Simulation summary

Er2Cu2O5 in Pna2_1, (001)-oriented surface, top layer half a layer of O, then Cu, from the bulk band edges / r2SCAN (remark: 4f levels left out) / surface electron affinity: 4.3 eV
CuGaSe2(101)/Ho2O2Se(0001), lattice match 2 / r²SCAN+rVV10 / work of separation: 0.501 J/m² / shortest distance across: 1.94 Å / interface dipole: 0.773 eV
Ba2Au3P in Pmm2 / r2SCAN / states at Fermi level with spin-orbit coupling: 0.34 per eV per atom
cadmium selenite in Pnma / DD-r²SCANH with spin-orbit coupling / calculated band gap: 5.8 eV
In4BaAs2 in R-3m / r2SCAN / formation energy: -0.3 eV per atom
Y2Cu4GaAl3 in P-4m2 / r2SCAN / mean Bader basin volume (Y): 16.0 Å³ / mean Bader basin volume (Cu): 21.7 Å³ / mean Bader basin volume (Ga): 18.1 Å³ / mean Bader basin volume (Al): 11.1 Å³
rock-salt LaN in Fm-3m, holes / r²SCAN + SOC (remark: The undoped crystal's own electrons and holes change the coefficient by 10 μV/K or more up to 10¹⁹ per cm³ at 300 K, up to 10²⁰ at 600 K and up to 10²⁰ at 900 K, and the second set's often at heavier doping and lower temperature too. Those values, of which some even have their sign reversed, hang on the gap, and on giving electrons and holes the same relaxation time. r2SCAN usually makes a gap too narrow. HSE06 gives these bands a gap of 0.65 eV) / Seebeck coefficient at 900 K (doping 1e+18 per cm³): -55 μV/K / Seebeck coefficient at 900 K (doping 1e+19 per cm³): -43 μV/K / Seebeck coefficient at 900 K (doping 1e+20 per cm³): 81 μV/K / Seebeck coefficient at 900 K (doping 1e+21 per cm³): 176 μV/K
HfNiRuZn in Pmmm / r2SCAN / interband ε2 (0.5 eV): 37 / interband ε2 (0.75 eV): 34 / interband ε2 (1 eV): 28 / interband ε2 (1.25 eV): 31 / interband ε2 (1.5 eV): 31 / interband ε2 (2 eV): 29
MgAlRhO4 in Imma / r2SCAN / bulk modulus: 194 GPa
CeAuCd in P-62m / r2SCAN (remark: One compound that might be among its lowest competing phases, Ce6Au11Cd7 (from our own calculations, space group Cm, with 24 atoms in its primitive cell), went uncalculated, so the energy above the hull may be too low) / energy above hull: 0.0 meV/atom
non-crystalline Ga0.4O0.6, Cu interstitial defect, site-averaged / HSE06 (remark: this method failed its lab check; a learned potential made the glass) / transition level above valence band (+2/+1): 2.06 eV / transition level below conduction band (+2/+1): 1.69 eV
Cs2RhCl4F2 in C2/m / HSE06 / calculated band gap: 1.7 eV
Sr4CaF10 in I4/m / r2SCAN / elastic constant (C16): 4.8 GPa
AgCrTeO6 in Cc / HSE06 / calculated least direct gap: 1.87 eV / calculated band gap with spin-orbit coupling: 1.83 eV
cubic CuI(110)/Cu2O(110), lattice match 2 / r²SCAN+rVV10 / shortest distance across: 1.88 Å
Rb4TlCu3F12 in Im-3m / r²SCAN+U / sizes of spin moments (with spin-orbit coupling, Tl): 0.18 μB / sizes of spin moments (with spin-orbit coupling, Cu): 0.77 μB / net spin moment (with spin-orbit coupling): 1.99 μB per formula unit
Ti3N in R-3c, neutral interstitial Ti, supercell of 32 atoms, under titanium-rich conditions / rMS-RPBEl (remark: doubtful: it includes the strain energy of another functional's geometry) / formation energy: 4.6 eV
Sr2Mg5In3 in P-4m2, neutral In-on-Sr antisite, 30-atom cell, from the pure elements / r²SCAN+SOC (remark: doubtful: it includes the strain energy of another functional's geometry) / formation energy: 1.5 eV
Na2AuAs in Cmcm / r2SCAN / density: 5.92 g/cm³ / energy above competing phases: -77 meV/atom / cohesive energy: 2.70 eV/atom
C10H34N4Li2O22P4 in P-1 / HSE06+D3 (remark: doubtful) / electron effective mass: 4.81 electron masses
2H-YCuO2, -1.5% (0001) biaxial strain / PBEsol / median energy of the optical transitions: 6.166 eV / energy relative to the unstrained cell: 4.517 meV/atom / mean in-plane stress, positive in tension: -3.057 GPa
Ni3Sn in Fm-3m / optB88-vdW / density of states within about 0.2 eV of the Fermi level: 0.688 states/eV per atom / mean Fermi velocity: 4.743 10⁵ m/s
Al3PAs2 in P3m1 / HSE06 / volume: 22 Å³ per atom
La5Ga4Al in P4/mmm / MACE-MPA-0 (machine-learned potential) / bulk modulus: 51 GPa